Pr2ZnMnO6 (C2/m) by r2SCAN+U -> total mag. moment w/o 4f contribution 0.00 μB per formula unit
Dy3CoAlS7 (P6_3) by DFT-r2SCAN -> total mag. moment w/o 4f contribution 0.00 μB per formula unit
B2 NdCd by DFT-r2SCAN -> total mag. moment w/o 4f contribution 0.51 μB per formula unit, magnetization μ₀M without 4f moments 0.11 T, Fermi-level spin polarization in percent (4f moments excluded) 35
Tb3Co11B4 (P6/mmm) by DFT-r2SCAN -> total mag. moment w/o 4f contribution 10.32 μB per formula unit, magnetization μ₀M without 4f moments 0.57 T
HoCoSn (Pnma) by DFT-r2SCAN -> total mag. moment w/o 4f contribution 0.00 μB per formula unit
Tb2CuGe4O12 (P-1) by r2SCAN+U -> total mag. moment w/o 4f contribution 1 μB per formula unit, magnetization μ₀M without 4f moments 0.046 T
Tb2Rh3Ge5 (Ibam) by DFT-r2SCAN -> total mag. moment w/o 4f contribution 0.10 μB per formula unit, magnetization μ₀M without 4f moments 0.007 T, Fermi-level spin polarization in percent (4f moments excluded) 8
NdIG (Nd3Fe5O12) by r2SCAN+U -> total mag. moment w/o 4f contribution 5 μB per formula unit, magnetization μ₀M without 4f moments 0.23 T
Rb2Nd2NpS6 (C2/m) by r2SCAN+rVV10 -> total mag. moment w/o 4f contribution 0.00 μB per formula unit
Er3CrS6 (Pnnm) by DFT-r2SCAN -> total mag. moment w/o 4f contribution 3 μB per formula unit, magnetization μ₀M without 4f moments 0.18 T